We ran r²SCAN on LiMo2Al2B2 (Cmmm) and found that its net spin moment is 0.0 μB/atom.

We ran PBEsol on NbVTc2 (Fm-3m) and found that its electrical resistivity of a square nanowire 8 nm wide at room temperature (with SOC) is 29.6 micro-ohm cm.

When N_{O} in K3NaTh2O6 (C2/c) (site 8f at 0.15 0.27 0.65, in the growth that favours it most) is calculated with r2SCAN with HSE06 band edges, the defect formation enthalpy with the Fermi energy at midgap is 2.03 eV.

We ran r2SCAN with HSE06 band edges on Al_{Si} in MgGa2SiAs4 (I-42m) (in the growth that favours it most) and found that its formation energy E_f of the defect with charge 0 for a Fermi level at the top of the valence band is 1.12 eV and its formation energy E_f of the defect with charge -1 for a Fermi level at the top of the valence band is 1.16 eV.

We ran HSE06 on PdGeSe4 (P2/m) (remark: doubtful) and found that its calculated E_gap is 0.4 eV.

We ran LDA on CrAg3Se4 (P-43m) and found that its density of states within about 0.4 eV of the Fermi energy is 0.500 states/eV per atom, its spin polarization ratio near the Fermi energy is 53.04 % and its maximum site-projected spin moment is 1.452 Bohr magnetons.

When mobile holes (h⁺) in strontium hexafluorotitanate (Fm-3m) is calculated with r2SCAN+SOC (remark: The holes are so heavy that they may hop rather than move in bands, which the calculation assumes), the Seebeck coefficient at 900 K and a carrier concentration of 1e+18 cm⁻³ is 913 μV/K, the Seebeck coefficient at 900 K and a carrier concentration of 1e+19 cm⁻³ is 715 μV/K, the Seebeck coefficient at 900 K and a carrier concentration of 1e+20 cm⁻³ is 516 μV/K and the Seebeck coefficient at 900 K and a carrier concentration of 1e+21 cm⁻³ is 317 μV/K.

When wurtzite beryllium oxide is calculated with HSEsol, the calculated E_gap is 9.7 eV. Measurements on it find a band gap of 10.6 eV.

When BaCuN (C2/c) is calculated with r²SCAN, the density is 5.76 g cm⁻³, the energy above the lowest-energy combination of other phases is -37 meV per atom and the atomization energy per atom is 4.06 eV per atom.

We ran r2SCAN+rVV10 with HSE06 band edges on Cd vacancy in zinc-blende CdTe (F-43m) (in the growth that favours it most) and found that its formation energy E_f of the defect with charge +2 for a Fermi level at the top of the valence band is 1.71 eV, its formation energy E_f of the defect with charge -1 for a Fermi level at the top of the valence band is 2.05 eV and its formation energy E_f of the defect with charge -2 for a Fermi level at the top of the valence band is 2.68 eV.

When Ta2Tl2CS2 (R-3m) is calculated with vdW-DF3-opt2, the net spin moment is 0.0 μB/atom.

We ran r²SCAN on W3MoTe2Se4S2 (P3m1) and found that its r²SCAN energy gap without spin-orbit interaction is 0.06 eV.